Formula  Symmetry  Functional  Result
Ag2In  P63/mmc  PET-OMat-S (machine-learned potential)  conventional cell volume (Z = 2) 118.9 Å³
In5Ga3P8  C2/m  DFT (r2SCAN)  cell volume V 616.4 Å³; number of atoms in the cell 32
Li4ZnAs2  R-3m  DFT (r2SCAN)  unit-cell volume (hexagonal axes, Z = 3) 414.2 Å³
MgZrO3  R-3  DFT (r2SCAN)  unit-cell volume (hexagonal axes) 348.0 Å³; number of formula units Z 6